DFT results

According to N12, CaRhF6 (R-3) has a magnetic moment per formula unit of 1.00 μB. At the GGA-PBEsol level, MnCoNi2 (C2/m) (remark: another spin order may be lower) shows a magnetic moment per formula unit of 0.94 μB. At the GGA-PBEsol level, TaNbMo2Ir4Si4 (Pm) (remark: another spin order may be lower) shows a magnetic moment per formula unit of 0.88 μB. At the r²SCAN level, Nb2VC2 (C2/m) shows a magnetic moment per formula unit of 0.00 μB.